First-principles data

At the dielectric-dependent PBE0 level, Hf₀.₅Si₀.₅O₁.₄₅N₀.₃₆ on 4H-SiC (remark: a learned potential made the glass) shows a calculated energy gap of the insulator of 5.797 eV.

At the dielectric-dependent PBE0 level, Ga₀.₈Mg₀.₂O₁.₀₂N₀.₂₅ on 4H-SiC (remark: a learned potential made the glass) shows a calculated energy gap of the insulator of 3.982 eV.

At the dielectric-dependent PBE0 level, Sc₀.₆Hf₀.₄O₁.₇ on GaN (remark: a learned potential made the glass) shows a calculated energy gap of the insulator of 6.10 eV.

At the dielectric-dependent PBE0 level, amorphous La0.8Mg0.2O1.4 on Ga2AsSb (remark: a learned potential made the glass; this method failed its lab check) shows a calculated energy gap of the insulator of 5.193 eV.

According to dielectric-dependent PBE0, Mg₀.₉Ga₀.₁O₁.₀₅ on 4H-SiC (remark: a learned potential made the glass) has a calculated energy gap of the insulator of 5.498 eV.

At the dielectric-dependent PBE0 level, amorphous Si0.6Ti0.4O2 on AlGaAs2 (remark: a learned potential made the glass; this method failed its lab check) shows a calculated energy gap of the insulator of 7.066 eV.